According to DFT (LDA), Sc4AsSe3 [Cmmm] (+2% biaxial strain in the (001) plane) has a density of states within about 0.2 eV of the Fermi level of 0.508 states/eV per atom.